{"formula": "LaRhP", "sg": "I-4m2", "xc": "DFT (PBE)", "average volume per atom [Å³ per atom]": 21}